According to r²SCAN, VFePd2 (P4/mmm) has a V 3d partial density of states at the Fermi level per eV per V atom of 1.07, a Fe 3d partial density of states at the Fermi level per eV per Fe atom of 0.54 and a Pd 4d partial density of states at the Fermi level per eV per Pd atom of 0.28.
At the HSEsol level, FeCo$_3$Al$_2$ (P4/mmm) shows a near-Fermi-level density of states (DOS, window half-width ≈ 0.4 eV) of 0.167 states/eV per atom, a spin polarisation of the electronic states near the Fermi level of 27.72 % and a maximum local spin moment of 3.257 μB.
At the LAK level, RhCo$_6$Pd (P-6m2) shows a net magnetic moment μ of 1.55 μ_B/atom.
At the rev-vdW-DF2 level, TeSe2 (C2) (-2.25% biaxial strain in the (010) plane) shows an elastic strain energy of 6.198 meV atom⁻¹ and a mean biaxial stress (tension positive) of -1.625 GPa.